We ran DFT (r2SCAN) on rhombohedral lanthanum iron oxide in R-3c, rhombohedral and found that its unit cell volume (hexagonal axes) is 366.5 Å³ and its number of formula units Z is 6. When cubic Pd3Pb in Pm-3m, cubic is calculated with DFT (r2SCAN), the unit cell volume is 67.48 Å³ and the number of formula units Z is 1. When tetragonal Ti3WC4 in I4/mmm, tetragonal is calculated with DFT (r2SCAN), the unit cell volume (Z = 2) is 161.6 Å³. We ran DFT (PBEsol) on orthorhombic Ta3MoSi2 in Cmmm, orthorhombic and found that its unit cell volume is 186.9 Å³ and its number of formula units Z is 2. We ran r²SCAN+rVV10 on tetragonal ordered AlSb0.375As0.625 in P-42m, tetragonal and found that its unit cell volume (16 atoms) is 400.3 Å³. When MoCrO3S3 in Pm is calculated with PET-OMAD-S+D3(BJ) (machine-learned potential), the unit cell volume is 150.5 Å³ and the number of formula units Z is 1. We ran DFT (PBEsol) on monoclinic ordered Ta0.5Nb2.5N5 in Cm, monoclinic and found that its unit cell volume is 405.2 Å³, its number of atoms in the cell is 32 and its volume per atom is 12.66 Å³. When hexagonal ordered Ni2Si0.25Ge0.75 in P-6m2, hexagonal is calculated with DFT (r2SCAN), the unit cell volume (12 atoms) is 135.7 Å³ and the volume per atom is 11.31 Å³.